{"compound": "La3Au4In2 intermetallic", "space_group": "C2/m", "method": "r²SCAN", "La 5d electron count per atom (filled states)": 2.1, "occupied La 5d band center relative to the Fermi level [eV]": -2.49, "La 4f electron count per atom (filled states)": 0.2, "occupied La 4f band center relative to the Fermi level [eV]": -1.85, "Au 5d electron count per atom (filled states)": 9.6, "occupied Au 5d band center relative to the Fermi level [eV]": -4.81}
{"compound": "La2Ni4GeP3", "space_group": "P-4m2", "method": "r²SCAN", "La 5d electron count per atom (filled states)": 2.4, "La 4f electron count per atom (filled states)": 0.2, "occupied La 4f band center relative to the Fermi level [eV]": -2.09, "Ni 3d electron count per atom (filled states)": 8.9, "occupied Ni 3d band center relative to the Fermi level [eV]": -2.17, "Ge 4s electron count per atom (filled states)": 1.4}
{"compound": "TaRh9Sn2 intermetallic", "space_group": "P4/mmm", "method": "r²SCAN", "Ta 5d electron count per atom (filled states)": 3.7, "occupied Ta 5d band center relative to the Fermi level [eV]": -3.16, "Rh 4d electron count per atom (filled states)": 8.3, "occupied Rh 4d band center relative to the Fermi level [eV]": -2.61, "Sn 5s electron count per atom (filled states)": 1.3, "occupied Sn 5s band center relative to the Fermi level [eV]": -8.08}
{"compound": "Y2IrPd3In2 intermetallic", "space_group": "P3m1", "method": "r²SCAN", "Y 4d electron count per atom (filled states)": 1.9, "occupied Y 4d band center relative to the Fermi level [eV]": -2.51, "Ir 5d electron count per atom (filled states)": 8.2, "occupied Ir 5d band center relative to the Fermi level [eV]": -2.20, "Pd 4d electron count per atom (filled states)": 9.3, "occupied Pd 4d band center relative to the Fermi level [eV]": -3.17}
{"compound": "Pd5Sn3 intermetallic", "space_group": "Cmmm", "method": "r²SCAN", "Pd 4d electron count per atom (filled states)": 9.4, "occupied Pd 4d band center relative to the Fermi level [eV]": -3.28, "Sn 5s electron count per atom (filled states)": 1.4, "occupied Sn 5s band center relative to the Fermi level [eV]": -8.13, "Sn 5p electron count per atom (filled states)": 2.6, "occupied Sn 5p band center relative to the Fermi level [eV]": -4.04}
{"compound": "SrAg2HfF8 (strontium silver hafnium fluoride)", "space_group": "Pmmm", "method": "r²SCAN", "Ag 4d electron count per atom (filled states)": 10, "occupied Ag 4d band center relative to the valence band maximum [eV]": -0.67, "Hf 5d electron count per atom (filled states)": 1.4, "occupied Hf 5d band center relative to the valence band maximum [eV]": -5.73, "F 2p electron count per atom (filled states)": 5.6, "occupied F 2p band center relative to the valence band maximum [eV]": -4.14}
{"compound": "SrCaRu2Ge2 (strontium calcium ruthenium germanide)", "space_group": "P4mm", "method": "r²SCAN", "Ru 4d electron count per atom (filled states)": 7.7, "occupied Ru 4d band center relative to the Fermi level [eV]": -2.06, "Ge 4s electron count per atom (filled states)": 1.5, "occupied Ge 4s band center relative to the Fermi level [eV]": -8.92, "Ge 4p electron count per atom (filled states)": 3.2, "occupied Ge 4p band center relative to the Fermi level [eV]": -2.98}
{"compound": "C15H9BrCl2O", "space_group": "P-1", "method": "r²SCAN+rVV10", "Br 4p electron count per atom (filled states)": 5.0, "occupied Br 4p band center relative to the valence band maximum [eV]": -2.23, "Cl 3p electron count per atom (filled states)": 5.0, "occupied Cl 3p band center relative to the valence band maximum [eV]": -3.18}
{"compound": "BaSr2O3 (barium strontium oxide)", "space_group": "P-3m1", "method": "r²SCAN", "Ba 5p electron count per atom (filled states)": 5.9, "occupied Ba 5p band center relative to the valence band maximum [eV]": -10.69, "O 2p electron count per atom (filled states)": 5.4, "occupied O 2p band center relative to the valence band maximum [eV]": -0.68}
{"compound": "PbSiO3", "space_group": "P2/c", "method": "r²SCAN", "O 2p electron count per atom (filled states)": 5.1, "occupied O 2p band center relative to the valence band maximum [eV]": -3.11}
{"compound": "CaWBO5", "space_group": "C2/c", "method": "r²SCAN+U", "W 5d electron count per atom (filled states)": 3.3, "occupied W 5d band center relative to the valence band maximum [eV]": -5.35, "B 2p electron count per atom (filled states)": 1.0, "occupied B 2p band center relative to the valence band maximum [eV]": -6.85, "O 2p electron count per atom (filled states)": 5.0, "occupied O 2p band center relative to the valence band maximum [eV]": -4.57}
{"compound": "D03-ordered Fe3Al", "method": "r²SCAN", "Fe 3d electron count per atom (filled states)": 6.8, "occupied Fe 3d band center relative to the Fermi level [eV]": -2.61, "Al 3p electron count per atom (filled states)": 2.8, "occupied Al 3p band center relative to the Fermi level [eV]": -3.69}
{"compound": "La2SbS5", "space_group": "Pbam", "method": "r²SCAN", "S 3p electron count per atom (filled states)": 4.6, "occupied S 3p band center relative to the Fermi level [eV]": -2.93}
{"compound": "ZnMnTi(PO4)3", "space_group": "Cc", "method": "r²SCAN+U", "Zn 3d electron count per atom (filled states)": 10, "occupied Zn 3d band center relative to the valence band maximum [eV]": -5.50, "Mn 3d electron count per atom (filled states)": 4.8, "occupied Mn 3d band center relative to the valence band maximum [eV]": -3.86, "Ti 3d electron count per atom (filled states)": 1.9, "occupied Ti 3d band center relative to the valence band maximum [eV]": -5.12}
{"compound": "NiFeTeO6", "space_group": "P4_2nm", "method": "r²SCAN+U", "Te 5p electron count per atom (filled states)": 1.2, "occupied Te 5p band center relative to the valence band maximum [eV]": -5.97, "O 2p electron count per atom (filled states)": 5.0, "occupied O 2p band center relative to the valence band maximum [eV]": -3.18}
{"compound": "Bi2Te3 (bismuth telluride)", "space_group": "R3m", "method": "r²SCAN+rVV10", "Bi 6s electron count per atom (filled states)": 2.0, "occupied Bi 6s band center relative to the valence band maximum [eV]": -10.93, "Bi 6p electron count per atom (filled states)": 2.6, "Te 5s electron count per atom (filled states)": 1.9, "occupied Te 5s band center relative to the valence band maximum [eV]": -10.81, "Te 5p electron count per atom (filled states)": 4.3}
{"compound": "K3Pb2NpTe6 (potassium lead neptunium telluride)", "space_group": "C2/m", "method": "r²SCAN+rVV10", "K 3p electron count per atom (filled states)": 6.0, "occupied K 3p band center relative to the Fermi level [eV]": -13.67, "Pb 6s electron count per atom (filled states)": 1.9, "occupied Pb 6s band center relative to the Fermi level [eV]": -7.15, "Pb 6p electron count per atom (filled states)": 1.8, "Np 6d electron count per atom (filled states)": 2.4}
{"compound": "Nb2Co2InSb (niobium cobalt indium antimonide)", "space_group": "I-42d", "method": "r²SCAN", "In 5p electron count per atom (filled states)": 2.4, "occupied In 5p band center relative to the valence band maximum [eV]": -2.19, "Sb 5s electron count per atom (filled states)": 1.4, "occupied Sb 5s band center relative to the valence band maximum [eV]": -10.42, "Sb 5p electron count per atom (filled states)": 3.5, "occupied Sb 5p band center relative to the valence band maximum [eV]": -3.89}
{"compound": "SrAg2GaGe (strontium silver gallium germanide)", "space_group": "Imm2", "method": "r²SCAN", "Ag 4d electron count per atom (filled states)": 9.8, "occupied Ag 4d band center relative to the Fermi level [eV]": -5.15, "Ga 4s electron count per atom (filled states)": 1.4, "occupied Ga 4s band center relative to the Fermi level [eV]": -6.14, "Ga 4p electron count per atom (filled states)": 2.5, "occupied Ga 4p band center relative to the Fermi level [eV]": -2.93}
{"compound": "Na2S3 (sodium sulfide)", "space_group": "C2/c", "method": "r²SCAN", "S 3p electron count per atom (filled states)": 4.6, "occupied S 3p band center relative to the valence band maximum [eV]": -3.38}
{"compound": "Sr3Fe2Cu2As4", "space_group": "P2/c", "method": "r²SCAN", "Fe 3d electron count per atom (filled states)": 6.6, "occupied Fe 3d band center relative to the Fermi level [eV]": -3.28, "Cu 3d electron count per atom (filled states)": 9.8, "occupied Cu 3d band center relative to the Fermi level [eV]": -3.17, "As 4s electron count per atom (filled states)": 1.7, "occupied As 4s band center relative to the Fermi level [eV]": -11.17}
{"compound": "K2MnF5·H2O", "space_group": "P2_1/m", "method": "r²SCAN+U", "K 3p electron count per atom (filled states)": 6.0, "occupied K 3p band center relative to the valence band maximum [eV]": -11.47, "Mn 3d electron count per atom (filled states)": 4.8, "occupied Mn 3d band center relative to the valence band maximum [eV]": -3.51, "O 2p electron count per atom (filled states)": 5.1, "occupied O 2p band center relative to the valence band maximum [eV]": -3.76}
{"compound": "Hf2Rh5Ge", "space_group": "Pbam", "method": "r²SCAN", "Hf 5d electron count per atom (filled states)": 2.8, "occupied Hf 5d band center relative to the Fermi level [eV]": -3.32, "Rh 4d electron count per atom (filled states)": 8.3, "occupied Rh 4d band center relative to the Fermi level [eV]": -2.79, "Ge 4s electron count per atom (filled states)": 1.3, "occupied Ge 4s band center relative to the Fermi level [eV]": -9.84}
{"compound": "Na3Tm2BiS6 (sodium thulium bismuth sulfide)", "space_group": "C2/m", "method": "r²SCAN", "Tm 5d electron count per atom (filled states)": 1.8, "Bi 6s electron count per atom (filled states)": 2.0, "occupied Bi 6s band center relative to the valence band maximum [eV]": -9.34, "Bi 6p electron count per atom (filled states)": 2.1, "S 3p electron count per atom (filled states)": 4.9, "occupied S 3p band center relative to the valence band maximum [eV]": -1.77}